Calculated properties

r2SCAN predicts that La2Rh5Zn2In (P4/mbm) has a quadrupole coupling size (Zn) of 18.7 MHz, a highest NQR line (Zn) of 5.40 MHz, a field gradient Vzz (In) of -1.12 ×10²¹ V/m², a field gradient's asymmetry (In) of 0.00, a quadrupole coupling size (In) of 20.9 MHz and a highest NQR line (In) of 3.48 MHz.
r²SCAN+rVV10 with HSE06 band edges predicts that the Li self-interstitial in rhombohedral LiNbCl6 (R-3, rhombohedral) (Δμ at the growth limit of lowest defect ΔHf) (remark: further charges may be stable; The perfect crystal gains by a distortion that a defect or a carrier set off in another calculation, so it is probably unstable at 0 K, and these numbers are for the undistorted form) has a formation energy with Fermi level in mid gap of -0.93 eV.
HSE06 gives triclinic C10H22Br2N4O2 (P-1, triclinic) a theoretical least direct gap of 5.78 eV and a theoretical band gap with spin-orbit coupling of 5.61 eV.
r2SCAN gives tetragonal AgGaGeSe4 (I-4, tetragonal) a density of 5.266 g/cm³, a mean distance to the nearest neighbour of 2.426 Å, a lattice constant a of 5.834 Å, a lattice constant c of 10.49 Å and a mean distance from the Ge site to its 4 nearest neighbours of 2.381 Å. When AgGaGeSe4 (tetragonal, I-42d) is measured, the density is 5.389 g/cm³ (calculated from X-ray cell).
r²SCAN+rVV10 gives monoclinic C8H10Cl2MnN4O2 (C2/c, monoclinic) a shear modulus of 5.4 GPa, a Young's modulus of 14.7 GPa, a Poisson ratio of 0.36, a density of 1.86 g/cm³, a hydrostatic bulk modulus of 17.1 GPa and a universal anisotropy index of 1.2.
r²SCAN+rVV10 and r²SCAN predicts that trigonal IrSF (P3m1, trigonal) has a largest longitudinal e of 0.19 C/m², a largest longitudinal d of 4.0 pC/N, a largest shear d of 11.7 pC/N, a size of hydrostatic d of 3.2 pC/N, a largest longitudinal g of 34.0 mV m/N and a largest thickness coupling k2 of 0.6 %.
r2SCAN gives L12 Ni3Ge (spin-orbit: if heavy) a resistivity at 300 K of a square wire 8 nm wide in r2SCAN, with any correction for spin-orbit coupling of 66.5 μΩ cm.
HSE06 gives tetragonal Pb4MgSe2Te3 (I4mm, tetragonal) an energy of formation of -0.59 eV/atom.